DFT results

r2SCAN with HSE06 band edges gives a chlorine dopant on an oxygen site in rhombohedral TlCd(NO2)3 (R3) (9b site (0.0, 0.77, 0.29), in equilibrium with the compound's decomposition products) a formation energy with Fermi level in mid gap of 2.08 eV.

DFT (r2SCAN) predicts that hexagonal LaPt4Zn6 (P-6m2) has a nearest neighbours (Pt–Zn) of 2.55 Å and a nearest neighbours (La–Pt) of 3.24 Å.

hybrid DFT (HSE06) gives orthorhombic PrAsS (Pnma) a undoped Seebeck coefficient (a, 300 K) of 38 μV/K, a undoped Seebeck coefficient (a, 600 K) of -7 μV/K, a undoped Seebeck coefficient (a, 900 K) of -70 μV/K, a undoped Seebeck coefficient (b, 600 K) of -59 μV/K and a undoped Seebeck coefficient (b, 900 K) of -62 μV/K.

r2SCAN and r2SCAN+rVV10 predicts that orthorhombic SrCuScTe2Se (Cmcm) has a highest polar longitudinal frequency of 252 cm-1.